First-principles data

3R-silver indium oxide
functional: full matrix elements in PBEsol, on HSE06's bands
electron mobility calculated with full electron–phonon matrix elements: 380 cm2/V·s

ordered Mg0.5Cd0.5Se (P-4m2)
functional: full matrix elements in PBEsol, on HSE06's bands
electron mobility calculated with full electron–phonon matrix elements: 380 cm2/V·s